{"formula": "silver telluride (AgTe3)", "sg": "No. 229", "xc": "r2SCAN+rVV10", "theoretical E_gap [eV]": 0.0, "expt.": "AgTe3 (phase not stated): band gap = 0 eV (a metal, no gap)"}
{"formula": "magnesium cadmium zinc selenide (MgCdZn8Se10)", "sg": "No. 156", "xc": "HSE06@PBE", "theoretical E_gap [eV]": 1.9}
{"formula": "potassium palladium fluoride (K3PdF5)", "sg": "No. 127", "xc": "r2SCAN+rVV10", "theoretical E_gap [eV]": 2.8}
{"formula": "LiCuSn4Te5", "sg": "I-4", "xc": "HSE", "theoretical E_gap [eV]": 0.6}
{"formula": "TmBi2O4I", "sg": "P4/mmm", "xc": "HSE", "remark": "4f levels left out", "theoretical E_gap [eV]": 2.3}
{"formula": "niobium titanium vanadium oxide (Nb2TiVO8)", "sg": "No. 35", "xc": "GGA-PBEsol", "theoretical E_gap [eV]": 0.0}
{"formula": "Cs2CdCl2F2", "sg": "No. 139", "xc": "r2SCAN+rVV10", "theoretical E_gap [eV]": 4.4}
{"formula": "cubic trilithium bismuthide", "sg": "No. 225", "xc": "GW (G0W0 from PBE)", "theoretical E_gap [eV]": 0.9, "expt.": "band gap = 0.7 eV (thermal gap)"}